First-principles data

With DFT (r2SCAN), we obtain for Y3MgPd12 [P4/mmm] an EFG V_zz (Mg) of -0.09 ×10²¹ V/m², an EFG asymmetry parameter η at the Mg site of 0.00, an abs(C_Q) for Mg of 0.451 MHz and a Mg NQR frequency ν_NQR (highest line) of 0.135 MHz.
With HSE06 + spin-orbit coupling, we obtain for NbO2 [P21/c] an intrinsic carrier concentration at 600 K of 5.6e+16 cm^-3 and an intrinsic carrier concentration at 900 K of 2.4e+18 cm^-3.